{"compound": "NaMoCl6", "space_group": "R-3", "method": "v2-sregTM", "remark": "another spin order may be lower", "total magnetic moment [μB per formula unit]": 1.00}
{"compound": "LiLuGe", "space_group": "P6₃/mmc, hexagonal", "method": "r2SCAN", "total spin moment [μB per formula unit]": 0.00}
{"compound": "Sc₂MnIr₂NiAl₂", "space_group": "P-4m2, tetragonal", "method": "LDA", "remark": "another spin order may be lower", "total magnetic moment [μB/formula unit]": 1.50}
{"compound": "K₇NaSi₈", "space_group": "Pa-3, cubic", "method": "r2SCAN", "magnetic moment [μB per formula unit]": 0.00}
{"compound": "Rb₂MgZnF₆", "space_group": "Fm-3m, cubic", "method": "r2SCAN", "magnetic moment [μB/formula unit]": 0.00}
{"compound": "quaternary Heusler MnRhCoSn", "method": "r2SCAN", "magnetic moment per formula unit [μB]": 5.18}
{"compound": "La3Ga5NbO14", "space_group": "C2", "method": "r2SCAN", "net magnetic moment [μB per formula unit]": 1.00}
{"compound": "Cu2ThO4", "space_group": "I41/a", "method": "r2SCAN+U", "magnetic moment [μB per formula unit]": 0.00}
{"compound": "Ni3In2Ga", "space_group": "P-6m2", "method": "r2SCAN", "net magnetic moment [μB per formula unit]": 0.00}
{"compound": "La₂CoO₄", "space_group": "I4/mmm, tetragonal", "method": "LDA", "remark": "other calculations of this phase find no net moment", "net magnetic moment [μB per formula unit]": 1.53}
{"compound": "BaCuGaP₂", "space_group": "I-4m2, tetragonal", "method": "r2SCAN", "net magnetic moment [μB/formula unit]": 0.00}
{"compound": "Sc₈FeCo₂", "space_group": "C2/m, monoclinic", "method": "r2SCAN", "total spin moment [μB per formula unit]": 0.00}
{"compound": "Ba₂Zr₃Ir₇Pt₂Al₅", "space_group": "Amm2, orthorhombic", "method": "r2SCAN", "total spin moment per formula unit [μB]": 0.00}
{"compound": "Li₄Cu₂Mn₃F₁₈", "space_group": "C2, monoclinic", "method": "PBE+U", "remark": "another spin order may be lower", "magnetic moment per formula unit [μB]": 8.99}
{"compound": "Hf2TaV3C4", "space_group": "P-3m1", "method": "optB86b-vdW", "remark": "another spin order may be lower", "net moment [μB/formula unit]": 1.98}
{"compound": "Mn5B2", "space_group": "C2/c", "method": "HSE06", "remark": "another spin order may be lower", "total magnetic moment [μB per formula unit]": 18.31}
{"compound": "Ga₂Ge₂O₇", "space_group": "P2₁/c, monoclinic", "method": "r2SCAN", "magnetic moment [μB/formula unit]": 0.00}
{"compound": "Mg₄Mn₄Sn₂SiGe", "space_group": "Imm2, orthorhombic", "method": "SCAN", "remark": "another spin order may be lower", "net magnetic moment [μB per formula unit]": 14.52}
{"compound": "Rb₃LiF₄", "space_group": "R-3c, rhombohedral", "method": "r2SCAN", "magnetic moment per formula unit [μB]": 0.00}
{"compound": "Cs₂TlSrBr₅", "space_group": "P2₁, monoclinic", "method": "r2SCAN", "net moment [μB/formula unit]": 0.00}
{"compound": "H₂MnO₂", "space_group": "C2/m, monoclinic", "method": "LDA", "total magnetic moment [μB per formula unit]": 0.00}
{"compound": "Ag2HgSnSe4", "space_group": "I-42m", "method": "r2SCAN+rVV10", "total spin moment per formula unit [μB]": 0.00}
{"compound": "MnPd", "space_group": "R-3m, rhombohedral", "method": "RPBE", "remark": "not the ground state", "total magnetic moment [μB/formula unit]": 4.33}
{"compound": "NaCa₄As₃", "space_group": "P1, triclinic", "method": "r2SCAN", "total magnetic moment per formula unit [μB]": 0.00}
{"compound": "NaNi₃O₆", "space_group": "C2/m, monoclinic", "method": "r2SCAN", "net magnetisation per formula unit [Bohr magnetons]": 3.0}
{"compound": "Rb2NiCl6", "space_group": "Fm-3m", "method": "r2SCAN+rVV10", "total spin moment [μB per formula unit]": 0.00}
{"compound": "Fe₆CoPt₅", "space_group": "P4/mmm, tetragonal", "method": "PBE", "remark": "another spin order may be lower", "total spin moment [μB/formula unit]": 20.25}
{"compound": "Cr3FeCo4", "space_group": "I4/mmm", "method": "r2SCAN", "total magnetic moment [μB per formula unit]": 0.00}
{"compound": "NaLiPb₂", "space_group": "R-3m, rhombohedral", "method": "r2SCAN+rVV10", "net magnetisation per formula unit [Bohr magnetons]": 0.00}
{"compound": "SnGe", "space_group": "P21/m", "method": "r2SCANh", "net moment [μB/formula unit]": 0.00}
{"compound": "RbAg₄Cd₈", "space_group": "I4/mmm, tetragonal", "method": "r2SCAN", "total spin moment per formula unit [μB]": 0.00}
{"compound": "kappa-carbide Fe₃AlC", "method": "PBE", "magnetic moment per formula unit [μB]": 3.04}